Task: estimate the PET-OMat-S (machine-learned potential) result for ScRuNiAl (space group F4̄3m).
Answer: cell volume 230.5 Å³ and number of atoms in the cell 16

Task: estimate the PBE+D3(BJ) result for GeScSbSe₄ (space group R3m).
Answer: conventional cell volume (hexagonal axes) 495.4 Å³ and number of atoms in the cell 21

Q: What does r2SCAN+SOC give for Ti₂NbZn (space group I4/mmm)?
A: The unit-cell volume is 130.9 Å³ and the number of formula units Z is 2.

Q: What does DFT-r2SCAN give for Al₂InGa₃PAs₅ (space group R3)?
A: The unit-cell volume (hexagonal axes, Z = 3) is 836.0 Å³.

Q: What does DFT-r2SCAN give for Sr₅Fe₂O₉ (space group I4/mmm)?
A: The cell volume V is 435.5 Å³, the number of formula units Z is 2 and the volume per atom is 13.61 Å³.

Task: estimate the DFT-PBE result for MnPdGa (space group P-62m).
Answer: cell volume V 136.4 Å³, number of atoms in the cell 9 and volume per atom 15.16 Å³

Q: What does MACE-MPA-0 (machine-learned potential) give for Zr₃CoRh₂Cu₃Si₆ (space group F222)?
A: The volume of the unit cell (Z = 4) is 872.7 Å³ and the volume per atom is 14.54 Å³.

Task: estimate the PET-MAD-S 1.6 (machine-learned potential) result for PbSn (space group I4̄m2).
Answer: unit cell volume 121.0 Å³ and number of atoms in the cell 4

Q: What does HSE06+D3 give for NaTlBr₂Cl₂ (space group Cm)?
A: The unit cell volume is 349.2 Å³ and the number of atoms in the cell is 12.

Task: estimate the DFT-PBEsol result for SnWO₅ (space group Pm).
Answer: conventional cell volume 95.53 Å³ and number of atoms in the cell 7

Task: estimate the DFT-r2SCAN result for Ba₂PdO₃ (space group Immm).
Answer: unit-cell volume (Z = 2) 210.1 Å³

Q: What does DFT-r2SCAN give for Sr₃Fe₂O₈ (space group C2/m)?
A: The conventional cell volume (26 atoms) is 355.4 Å³.